formula  symmetry  functional  result
Mn-Zn compound Mn3Zn5  Cmmm, No. 65  r2SCAN meta-GGA  volume of the conventional unit cell 225.3 Å³; number of atoms in the cell 16
In4Se3S  Cm, No. 8  PBE+D3(BJ)  unit cell volume 452.7 Å³; number of formula units Z 2
Ti4Si3Ge  Cmmm, No. 65  DFT-LDA  cell volume 226.3 Å³; number of formula units Z 2
rhombohedral potassium niobium oxide  -  r2SCAN meta-GGA  unit cell volume (hexagonal axes, Z = 3) 195.2 Å³
ruthenium silicide (RuSi2)  P4/mmm, No. 123  MACE-MPA-0 (machine-learned potential)  unit cell volume (3 atoms) 42.56 Å³
CaFe2O4-type calcium gallate  -  r2SCAN meta-GGA  cell volume 287.3 Å³; number of atoms in the cell 28
ordered Sn0.5Ge0.25Si0.25O2  I-4, No. 82  DFT (PBEsol)  cell volume (24 atoms) 242.0 Å³
Na3AsS4 (sodium thioarsenate)  P63mc, No. 186  r2SCAN meta-GGA  unit cell volume (16 atoms) 435.8 Å³
CsFeMoF6  Imma  r2SCAN+U  volume of the unit cell (36 atoms) 621.7 Å³
zirconium tantalum selenide (ZrTaSe4)  P2/m, No. 10  r2SCAN+rVV10  volume of the conventional unit cell (6 atoms) 141.9 Å³
sodium nickel iron oxide (NaNiFeO4)  Pm, No. 6  r2SCAN meta-GGA  unit-cell volume 156.8 Å³; number of atoms in the cell 14; volume per atom 11.20 Å³
scandium titanium ruthenium boride (ScTiRu6B)  F-43m, No. 216  DFT (PBEsol)  unit cell volume 487.8 Å³; number of atoms in the cell 36
CsRhSe2  P-3m1  r2SCAN meta-GGA  volume of the unit cell 103.2 Å³; number of atoms in the cell 4
HfNbVTe6  P3m1  r2SCAN+rVV10  volume of the unit cell (9 atoms) 250.3 Å³
tin zinc telluride (Sn3ZnTe4)  R-3m, No. 166  HSE06 hybrid DFT  unit cell volume (hexagonal axes) 715.9 Å³; number of formula units Z 3
matlockite-type PbFI  -  r2SCAN meta-GGA  volume of the conventional unit cell 166.4 Å³; number of formula units Z 2
CdTaSbO6  F-43m  DFT (PBEsol)  unit cell volume 478.4 Å³; number of atoms in the cell 36
ZrPd  Cmcm  SCAN  volume of the unit cell (Z = 4) 150.9 Å³
MgAuF3  Pm-3m  PET-MAD-S 1.6 (machine-learned potential)  cell volume 61.05 Å³; number of formula units Z 1
MgB2Se2S2  Cm, No. 8  r2SCAN meta-GGA  cell volume V (Z = 2) 267.1 Å³
LuZrTi2P2  I4mm  optB88-vdW  unit-cell volume 205.6 Å³; number of atoms in the cell 12
barium scandium niobium oxide (Ba2ScNbO6)  P4/mmm, No. 123  MACE-MPA-0 (machine-learned potential)  cell volume V 145.7 Å³; number of formula units Z 1
CdHgAsI  R3m, No. 160  DFT (PBE)  conventional cell volume (hexagonal axes) 424.0 Å³; number of atoms in the cell 12
MgRh6As4  P-6m2  r2SCAN meta-GGA  cell volume (Z = 1) 166.8 Å³
SrLa3SbSe4  P21/m, No. 11  r2SCAN meta-GGA  unit cell volume (72 atoms) 2208 Å³
hafnium zirconium oxide (Hf2ZrO6)  P-3m1, No. 164  DFT (PBEsol)  cell volume V (Z = 1) 95.78 Å³; volume per atom 10.64 Å³
Ir-Cu compound IrCu3  Cmmm, No. 65  DFT-LDA  unit-cell volume 96.38 Å³; number of atoms in the cell 8
Mg-Zr-Co-In compound MgZrCoIn  F-43m, No. 216  DFT (PBEsol)  cell volume V 266.2 Å³; number of formula units Z 4
BiSb3SeTe5  Imm2  PET-OMAD-S (machine-learned potential)  unit cell volume (20 atoms) 602.6 Å³; volume per atom 30.13 Å³
hafnium nickel tin germanide (Hf2Ni2SnGe)  P-4m2, No. 115  DFT-LDA  unit cell volume 100.7 Å³; number of formula units Z 1
1T-zirconium(IV) sulfide  -  r2SCAN+D4  cell volume (3 atoms) 69.60 Å³
beta-brass (CuZn)  -  WC  volume of the conventional unit cell 24.59 Å³; number of atoms in the cell 2; volume per atom 12.29 Å³